DFT results

## SbS2 [C2/m]
strained cells' levels (r²SCAN, without spin-orbit coupling) results
valence-band deformation potential: 1.9 eV